Compound; Space group; Functional; Mean linear thermal expansion coefficient at 300 K [10⁻⁶/K]; Mean Grüneisen parameter at 300 K; Heat capacity at constant pressure at 300 K [J/(mol K)]; Entropy at 298.15 K [J/(mol K)]
ordered Al0.75In0.25P; Cm, #8; PET-OMAD-S (machine-learned potential); 2.905; 0.415; 42.56; 49.42